According to DFT-r2SCAN, Hf3Al3C5 (P63/mmc, no. 194) has a ΔE_f of -0.72 eV/atom.

According to DFT-r2SCAN, the (10-2) facet of BaZr5O11 (P21/c, no. 14) has a surface energy per unit area of 0.94 J m-2.

According to r²SCAN+rVV10, K3USn2Te6 (C2/m, no. 12) has an energy above the hull (EAH) of 9 meV/atom, a cohesive energy of the solid of 3.45 eV/atom, a volumetric mass density of 5.23 g/cc and an E_form (SOC) of -0.891 eV/atom.

At the r²SCAN + spin-orbit coupling level, n-type carriers in YBiO3 (Pnma, no. 62) shows a (PF/τ)_max (300 K) of 18 ×10¹⁰ W/(m K² s), a (PF/τ)_max (600 K) of 32 ×10¹⁰ W/(m K² s) and a (PF/τ)_max (900 K) of 37 ×10¹⁰ W/(m K² s).

According to r²SCAN with HSE06's shift, Ta0.8Sr0.2O2.2 glass (remark: a learned potential made the glass) has a calculated E_g (Tauc) of 4.684 eV and an index of refraction at 633 nm of 1.992.

According to DFT-r2SCAN, Ca2PdAs (P21/m, no. 11) has an EFG V_zz (As) of -5.41 ×10²¹ V/m², an asymmetry parameter of the electric field gradient at As of 0.10, an abs(C_Q) for As of 40.7 MHz and a highest-frequency As NQR line of 20.4 MHz.

According to r²SCAN + spin-orbit coupling, n-type carriers in NaGeTaO5 (C2/c, no. 15) has a Seebeck coefficient α for a doping density of 1e+18/cm³ at 900 K of -642 uV/K, a Seebeck coefficient α for a doping density of 1e+19/cm³ at 900 K of -444 uV/K, a Seebeck coefficient α for a doping density of 1e+20/cm³ at 900 K of -256 uV/K and a Seebeck coefficient α for a doping density of 1e+21/cm³ at 900 K of -116 uV/K.

At the DFT-r2SCAN level, the (110) facet of Ag2FeGeSe4 (Pmn21, no. 31) (Fe-terminated, with Se beneath) shows a surface energy per unit area of 0.25 J m-2.